Simulation summary

With r2SCAN, we obtain for hexagonal Ca2CoGa3 in P6_3/mmc a bare plasma frequency ωpl of 2.71 eV, a root mean square (RMS) electron velocity on the Fermi surface of 3.59 ×10⁵ m/s, a product of electrical resistivity ρ and carrier mean free path λ of 26.4 ×10⁻¹⁶ Ω m², a lowest Drude plasma frequency of 2.39 eV, a ħω_p (max) of 2.86 eV and a product of bulk resistivity and mean free path (ρ0λ) along the optimal axis of 24.5 ×10⁻¹⁶ Ω m².

Calculations on orthorhombic CaLaNiAu in Amm2 with r2SCAN yield a bare plasma frequency ωpl of 3.77 eV, a root mean square (RMS) electron velocity on the Fermi surface of 4.16 ×10⁵ m/s, a product of electrical resistivity ρ and carrier mean free path λ of 15.7 ×10⁻¹⁶ Ω m², a lowest Drude plasma frequency of 2.88 eV, a ħω_p (max) of 4.22 eV and a product of bulk resistivity and mean free path (ρ0λ) along the optimal axis of 13.6 ×10⁻¹⁶ Ω m².

Calculations on monoclinic Bi5In2O12 in C2/m with r2SCAN yield a bare plasma frequency ωpl of 1.23 eV, a root mean square (RMS) electron velocity on the Fermi surface of 1.99 ×10⁵ m/s, a product of electrical resistivity ρ and carrier mean free path λ of 71.3 ×10⁻¹⁶ Ω m², a lowest Drude plasma frequency of 0.33 eV, a ħω_p (max) of 1.99 eV and a product of bulk resistivity and mean free path (ρ0λ) along the optimal axis of 28.2 ×10⁻¹⁶ Ω m².

With r2SCAN, we obtain for orthorhombic La4CuSn8 in Pmm2 a bare plasma frequency ωpl of 3.53 eV, a root mean square (RMS) electron velocity on the Fermi surface of 5.54 ×10⁵ m/s, a product of electrical resistivity ρ and carrier mean free path λ of 24.6 ×10⁻¹⁶ Ω m², a lowest Drude plasma frequency of 1.58 eV, a ħω_p (max) of 4.47 eV and a product of bulk resistivity and mean free path (ρ0λ) along the optimal axis of 15.8 ×10⁻¹⁶ Ω m².

Calculations on cubic PdCu2Au in Fm-3m with r2SCAN yield a bare plasma frequency ωpl of 6.64 eV, a root mean square (RMS) electron velocity on the Fermi surface of 8.90 ×10⁵ m/s and a product of electrical resistivity ρ and carrier mean free path λ of 10.3 ×10⁻¹⁶ Ω m².

Calculations on orthorhombic Ti6MoRh5 in Cmmm with r2SCAN yield a bare plasma frequency ωpl of 4.04 eV, a root mean square (RMS) electron velocity on the Fermi surface of 3.17 ×10⁵ m/s, a product of electrical resistivity ρ and carrier mean free path λ of 10.3 ×10⁻¹⁶ Ω m², a lowest Drude plasma frequency of 3.70 eV, a ħω_p (max) of 4.64 eV and a product of bulk resistivity and mean free path (ρ0λ) along the optimal axis of 8.09 ×10⁻¹⁶ Ω m².

With r2SCAN, we obtain for monoclinic Y2NiGa3 in Cm a bare plasma frequency ωpl of 3.29 eV, a root mean square (RMS) electron velocity on the Fermi surface of 4.47 ×10⁵ m/s, a product of electrical resistivity ρ and carrier mean free path λ of 21.3 ×10⁻¹⁶ Ω m², a lowest Drude plasma frequency of 2.61 eV, a ħω_p (max) of 3.75 eV and a product of bulk resistivity and mean free path (ρ0λ) along the optimal axis of 17.0 ×10⁻¹⁶ Ω m².

With r2SCAN, we obtain for orthorhombic VW3Mo4 in Pmmm a bare plasma frequency ωpl of 7.14 eV, a root mean square (RMS) electron velocity on the Fermi surface of 8.33 ×10⁵ m/s, a product of electrical resistivity ρ and carrier mean free path λ of 8.44 ×10⁻¹⁶ Ω m², a lowest Drude plasma frequency of 7.06 eV, a ħω_p (max) of 7.20 eV and a product of bulk resistivity and mean free path (ρ0λ) along the optimal axis of 8.30 ×10⁻¹⁶ Ω m².